{"formula": "Nb2C", "sg": "P-3m1", "xc": "DFT (PBEsol)", "unit-cell volume [Å³]": 41.44, "number of formula units Z": 1}
{"formula": "AlCNSi", "sg": "P3m1, trigonal", "xc": "PET-OMAD-S (machine-learned potential)", "unit-cell volume (Z = 1) [Å³]": 41.73, "volume per atom [Å³]": 10.43}
{"formula": "AlGa5N6", "sg": "P31m", "xc": "MACE-MPA-0 (machine-learned potential)", "unit-cell volume (Z = 1) [Å³]": 138.2}
{"formula": "CsK2RbS2", "sg": "P4mm, tetragonal", "xc": "DFT (PBEsol)", "unit-cell volume (6 atoms) [Å³]": 201.4, "volume per atom [Å³]": 33.56}